Simulation summary

- T2-MgAl2C2 (space group P-3m1): DFT (PBEsol) magnetic moment 0.00 μB per formula unit
- cubic Zr3NbC4 (space group Pm-3m): r2SCAN meta-GGA magnetic moment 0.00 μB per formula unit
- triclinic Sb8Se9S3 (space group P-1): HSE06+D3 magnetic moment 0.00 μB per formula unit
- monoclinic InGaAl2O6 (space group C2/c): HSE06 hybrid DFT magnetic moment 0.00 μB per formula unit
- NbW2Mo3Co7 (space group R3m): r2SCAN meta-GGA (remark: another spin order may be lower) magnetic moment 10.37 μB per formula unit
- tetragonal AgMn2InTe4 (space group I-42m): DFT-LDA magnetic moment 0.00 μB per formula unit
- monoclinic MnCoIrSi (space group P2_1/m): r2SCAN meta-GGA magnetic moment 5.01 μB per formula unit
- elpasolite Cs2NaLuF6: DFT (PBE) magnetic moment 0.00 μB per formula unit
- cubic europous fluoride (EuF2) (space group Fm-3m): optB88-vdW magnetic moment 7.00 μB per formula unit
- monoclinic NiPd2Si3 (space group P2_1/c): r2SCAN meta-GGA magnetic moment 0.00 μB per formula unit
- Tl3PS3 (space group R3m): r2SCAN+rVV10 magnetic moment 0.00 μB per formula unit
- LaScN2 (space group R-3m): r2SCAN meta-GGA magnetic moment 0.00 μB per formula unit